DFT results

MgCdAlGa3S8 (space group R3m) | DFT (PBEsol) | unit-cell volume (hexagonal axes, 42 atoms): 817.6 Å³
zinc-blende aluminum phosphide | PBE+rVV10L | cell volume (Z = 4): 165.7 Å³
Mg5ZnO6 (space group Amm2) | PET-MAD-S 1.6+D3(BJ) (machine-learned potential) | volume of the unit cell (Z = 2): 261.7 Å³
KPd2Ge2 (space group I4/mmm) | r2SCAN meta-GGA | unit cell volume (Z = 2): 205.2 Å³
C8H16N2O8S2 (space group P-1) | HSE06+D3 | unit cell volume (Z = 1): 326.6 Å³ | volume per atom: 9.073 Å³
Zn4SSe2Te (space group I-42m) | r2SCAN meta-GGA | conventional cell volume (16 atoms): 371.5 Å³
Ca2RhH6 (space group I4/mmm) | r2SCAN meta-GGA | unit cell volume: 174.8 Å³ | number of atoms in the cell: 18
Sr2ZnTe2F2 (space group P-4m2) | r2SCAN meta-GGA | conventional cell volume (7 atoms): 168.0 Å³
ordered Hf0.5Ti0.5Si2 (space group F222) | DFT (PBE) | volume of the unit cell: 366.3 Å³ | number of atoms in the cell: 24
Cu16Se3S5 (space group Pm) | r2SCAN meta-GGA | conventional cell volume: 404.2 Å³ | number of formula units Z: 1
NaZnAs (space group P6_3/mmc) | r2SCAN meta-GGA | conventional cell volume (Z = 2): 129.1 Å³
yttrium chloride (YCl3) (space group P6_3/m) | PET-OMat-S+D3(BJ) (machine-learned potential) | volume of the conventional unit cell: 186.3 Å³ | number of formula units Z: 2
Cd2Sn2As2BiSb (space group C2) | r2SCAN+SOC | unit-cell volume: 516.0 Å³ | number of formula units Z: 2 | volume per atom: 32.25 Å³
Li2TaNbO6 (space group R3) | DFT (PBEsol) | unit cell volume (hexagonal axes): 315.2 Å³ | number of formula units Z: 3 | volume per atom: 10.51 Å³
LiAgGeO2 (space group P21/c) | r2SCAN meta-GGA | cell volume: 800.4 Å³ | number of atoms in the cell: 60
Hf5PbSnB8 (space group P3m1) | r2SCAN meta-GGA | volume of the unit cell: 190.7 Å³ | number of atoms in the cell: 15 | volume per atom: 12.71 Å³
Ag2SnSe2Te (space group Cmc2_1) | r2SCAN meta-GGA | cell volume V (Z = 4): 714.5 Å³ | volume per atom: 29.77 Å³
Hf3CuAl3Si2 (space group P-62m) | TPSS | unit cell volume (9 atoms): 144.5 Å³
TiRu2 (space group Fd-3m) | DFT (PBEsol) | unit cell volume (Z = 8): 357.0 Å³
Rb2BaSn2Te4 (space group C2/m) | r2SCAN+rVV10 | unit cell volume (Z = 2): 705.2 Å³
BaGd2PtO5 (space group P4/mbm) | r2SCAN meta-GGA | cell volume V (18 atoms): 259.2 Å³
TiAu2 (space group I4/mmm) | optPBE-vdW | unit cell volume: 104.4 Å³ | number of formula units Z: 2
CrO(AsO4) (space group P4/n) | r2SCAN+U | volume of the conventional unit cell (Z = 2): 170.7 Å³
CsLiZnTe2 (space group P3m1) | DFT (PBEsol) | volume of the unit cell: 157.0 Å³ | number of formula units Z: 1 | volume per atom: 31.41 Å³